Task: estimate the r²SCAN result for KLaP4O12 [P21].
Answer: elastic tensor component C46 -2.5 GPa